DFT results

1. MnHf2 (space group I4/mmm, tetragonal), lattice parameters set to Ta2Mn values: PET-OMat-S (machine-learned potential) elastic stiffness constant C44 33.92 GPa, Poisson's ratio (Voigt–Reuss–Hill average) 0.382, speed of sound (longitudinal, polycrystalline) 4.265 km/s, vt (polycrystal) 1.861 km/s, Debye temperature from elastic wave velocities 249.7 K
2. Ru2CaBGe2 (space group P4/mmm, tetragonal): PET-OMAD-S (machine-learned potential) elastic stiffness constant C44 56.22 GPa, Poisson's ratio (Voigt–Reuss–Hill average) 0.237, speed of sound (longitudinal, polycrystalline) 6.033 km/s, vt (polycrystal) 3.542 km/s, Debye temperature from elastic wave velocities 468.9 K
3. WHfCSi (space group R3m, rhombohedral): SevenNet-l3i5 (machine-learned potential) elastic stiffness constant C44 75.13 GPa, Poisson's ratio (Voigt–Reuss–Hill average) 0.354, speed of sound (longitudinal, polycrystalline) 4.840 km/s, vt (polycrystal) 2.298 km/s, Debye temperature from elastic wave velocities 316.9 K
4. ordered Mg0.2Zn0.8S (space group R3m, rhombohedral): PET-OMAD-S (machine-learned potential) elastic stiffness constant C44 23.15 GPa, Poisson's ratio (Voigt–Reuss–Hill average) 0.322, speed of sound (longitudinal, polycrystalline) 5.406 km/s, vt (polycrystal) 2.768 km/s, Debye temperature from elastic wave velocities 340.9 K
5. Pb2ZnFeO6 (space group R3, rhombohedral): PET-OMat-S (machine-learned potential) elastic stiffness constant C44 47.98 GPa, Poisson's ratio (Voigt–Reuss–Hill average) 0.321, speed of sound (longitudinal, polycrystalline) 4.829 km/s, vt (polycrystal) 2.482 km/s, Debye temperature from elastic wave velocities 351.7 K
6. SnB2ZrO6 (space group R-3): MACE-MPA-0 (machine-learned potential) elastic stiffness constant C44 26.13 GPa, Poisson's ratio (Voigt–Reuss–Hill average) 0.341, speed of sound (longitudinal, polycrystalline) 5.940 km/s, vt (polycrystal) 2.920 km/s, Debye temperature from elastic wave velocities 419.4 K
7. Bi2AcLi2Na (space group P-3m1, trigonal), lattice parameters set to NaLi2AcSb2 values: PET-OMat-S (machine-learned potential) elastic stiffness constant C44 32.02 GPa, Poisson's ratio (Voigt–Reuss–Hill average) 0.217, speed of sound (longitudinal, polycrystalline) 3.319 km/s, vt (polycrystal) 1.994 km/s, Debye temperature from elastic wave velocities 221.5 K
8. SnP (space group P-3m1): r2SCAN+D3(BJ) elastic stiffness constant C44 25.72 GPa, Poisson's ratio (Voigt–Reuss–Hill average) 0.208
9. In2AlGaS4 (space group I-42m): PET-MAD-S 1.6 (machine-learned potential) elastic stiffness constant C44 18.90 GPa, Poisson's ratio (Voigt–Reuss–Hill average) 0.260, speed of sound (longitudinal, polycrystalline) 4.056 km/s, vt (polycrystal) 2.310 km/s, Debye temperature from elastic wave velocities 268.4 K
10. Ti2SiCrC4 (space group P3m1, trigonal): MACE-MPA-0 (machine-learned potential) elastic stiffness constant C44 51.55 GPa, Poisson's ratio (Voigt–Reuss–Hill average) 0.331, speed of sound (longitudinal, polycrystalline) 7.214 km/s, vt (polycrystal) 3.622 km/s, Debye temperature from elastic wave velocities 532.6 K
11. NiWTi2 (space group P4/mmm, tetragonal): EAM (force field) (remark: doubtful: it relaxed to a cell whose proportions differ from the given one's by over 8%) elastic stiffness constant C44 97.11 GPa, Poisson's ratio (Voigt–Reuss–Hill average) 0.324, speed of sound (longitudinal, polycrystalline) 5.258 km/s, vt (polycrystal) 2.683 km/s, Debye temperature from elastic wave velocities 358.3 K
12. MoSn2O6 (space group P42/mnm): PET-OMat-S (machine-learned potential) elastic stiffness constant C44 50.11 GPa, Poisson's ratio (Voigt–Reuss–Hill average) 0.331, speed of sound (longitudinal, polycrystalline) 6.623 km/s, vt (polycrystal) 3.329 km/s, Debye temperature from elastic wave velocities 480.5 K
13. TlRhSe2 (space group R-3m), on the lattice of KRhSe2: PET-OMat-S (machine-learned potential) elastic stiffness constant C44 20.05 GPa, Poisson's ratio (Voigt–Reuss–Hill average) 0.281, speed of sound (longitudinal, polycrystalline) 2.970 km/s, vt (polycrystal) 1.640 km/s, Debye temperature from elastic wave velocities 190.2 K
14. RuLu (space group Pm-3m, cubic), lattice parameters set to ScRu values: r2SCAN elastic stiffness constant C44 77.13 GPa, Poisson's ratio (Voigt–Reuss–Hill average) 0.327, speed of sound (longitudinal, polycrystalline) 4.814 km/s, vt (polycrystal) 2.442 km/s, Debye temperature from elastic wave velocities 320.8 K
15. Ni6AlSe2 (space group I4mm): PET-OMat-S (machine-learned potential) elastic stiffness constant C44 56.04 GPa, Poisson's ratio (Voigt–Reuss–Hill average) 0.317, speed of sound (longitudinal, polycrystalline) 5.177 km/s, vt (polycrystal) 2.678 km/s, Debye temperature from elastic wave velocities 377.1 K
16. Mg2NbCu3 (space group P4/mmm): MACE-MPA-0 (machine-learned potential) elastic stiffness constant C44 71.07 GPa, Poisson's ratio (Voigt–Reuss–Hill average) 0.323, speed of sound (longitudinal, polycrystalline) 4.586 km/s, vt (polycrystal) 2.345 km/s, Debye temperature from elastic wave velocities 315.1 K